Task: estimate the r2SCAN+U result for monoclinic NiO6PbSi2 in C2/c, No. 15.
Answer: absolute local spin moment on Ni including SOC 1.73 μB

Task: estimate the r2SCAN with spin–orbit coupling result for holes in monoclinic InNa3O8P2 in C2/m, No. 12.
Answer: peak thermoelectric power factor per relaxation time at 300 K 7.1 ×10¹⁰ W/(m K² s), peak thermoelectric power factor per relaxation time at 600 K 17 ×10¹⁰ W/(m K² s) and peak thermoelectric power factor per relaxation time at 900 K 21 ×10¹⁰ W/(m K² s)

Task: estimate the r2SCAN with spin–orbit coupling result for holes in cubic BaCl2 in Fm-3m.
Answer: Seebeck coefficient S at T = 300 K and doping concentration 1e+18 cm⁻³ 727 μV K⁻¹, Seebeck coefficient S at T = 300 K and doping concentration 1e+19 cm⁻³ 530 μV K⁻¹, Seebeck coefficient S at T = 300 K and doping concentration 1e+20 cm⁻³ 336 μV K⁻¹ and Seebeck coefficient S at T = 300 K and doping concentration 1e+21 cm⁻³ 172 μV K⁻¹

Task: estimate the r2SCAN+rVV10, against HSE06's band edges result for P_{i} in cubic AlAs8In7 in F-43m, No. 216.
Answer: depth of the donor charge transition level from the CBM 0.56 eV and deepest defect level measured from the nearest band edge 0.14 eV

Task: estimate the r2SCAN result for cubic AlGeMo6 in Pm-3, No. 200.
Answer: abs. cross section per particle volume (small sphere in water, 400–700 nm) 8.9 μm²/μm³ and abs. cross section per particle volume (small sphere in water, 700–1350 nm) 3.6 μm²/μm³

Q: What does r2SCAN give for Sc7ThN8 in Fm-3m?
A: The formation energy is -2.03 eV/atom.

Q: What does r2SCAN with HSE06 band edges give for Tb_{Ca} in orthorhombic CaO4Sr3 in Cmmm, No. 65 (at the chemical potential limit most favorable to the defect)?
A: The ΔE_f(q = +1) with the Fermi energy at the VBM is -4.13 eV and the ΔE_f(q = 0) with the Fermi energy at the VBM is 0.66 eV.

Task: estimate the r2SCAN result for rhombohedral BaSr2Zn9 in R-3m, No. 166.
Answer: mean Bader charge on barium atoms 1.12 e, mean Bader charge on strontium atoms 1.25 e and mean Bader charge on zinc atoms -0.40 e